Computed values

r²SCAN run on CuRu (space group P2/m) finished: volume of the conventional unit cell = 1005 Å³, number of atoms in the cell = 80
PBEsol run on Cd2ZnTi5 (space group I4/mmm) finished: volume of the conventional unit cell = 266.7 Å³, number of formula units Z = 2, volume per atom = 16.67 Å³
r²SCAN run on marcasite-type OsP2 (space group Pnnm) finished: volume of the conventional unit cell (6 atoms) = 88.75 Å³
r²SCAN run on BeNa2Se2 (space group P-4m2) finished: volume of the conventional unit cell = 98.70 Å³, number of atoms in the cell = 5
PET-OMat-S (machine-learned potential) run on VTa3N3 (space group Fmm2) finished: volume of the conventional unit cell (28 atoms) = 320.7 Å³
PET-OMAD-S (machine-learned potential) run on FeSi-type RuSi finished: volume of the conventional unit cell (8 atoms) = 103.0 Å³, volume per atom = 12.88 Å³
PBEsol run on IrTiSr2O6 (space group I4/m) finished: volume of the conventional unit cell = 239.4 Å³, number of formula units Z = 2
MACE-MPA-0 (machine-learned potential) run on PtHgO2 (space group R-3m) finished: volume of the conventional unit cell (hexagonal axes) = 186.4 Å³, number of atoms in the cell = 12
PET-MAD-S 1.6 (machine-learned potential) run on AlCdF5 (space group Immm) finished: volume of the conventional unit cell (Z = 2) = 183.0 Å³, volume per atom = 13.07 Å³
PBE+D3(BJ) run on 2H-GaCuO2 (space group P63/mmc) finished: volume of the conventional unit cell = 89.29 Å³, number of atoms in the cell = 8, volume per atom = 11.16 Å³
r²SCAN run on AuAgV4S8 (space group Cm) finished: volume of the conventional unit cell (Z = 2) = 535.4 Å³
PBEsol run on Cs4HClBr2 (space group P2/m) finished: volume of the conventional unit cell (8 atoms) = 334.3 Å³
r²SCAN run on CuSc3O5 (space group Pm) finished: volume of the conventional unit cell = 904.3 Å³, number of formula units Z = 8
r²SCAN run on arsenolite (As4O6) (space group Fd-3m) finished: volume of the conventional unit cell (80 atoms) = 1418 Å³
PET-OMat-S (machine-learned potential) run on Li2BiSbS6 (space group R-3) finished: volume of the conventional unit cell (hexagonal axes, Z = 3) = 679.0 Å³
PET-OMat-S (machine-learned potential) run on CSi2 (space group Imm2) finished: volume of the conventional unit cell = 157.1 Å³, number of formula units Z = 4